DFT results

Al2GaLaPt (No. 107) | r2SCAN | volume of the conventional unit cell 200.7 Å³ | number of formula units Z 2
L12 FePd3 (Pm-3m) | rev-vdW-DF2 | unit cell volume (Z = 1) 57.38 Å³ | volume per atom 14.35 Å³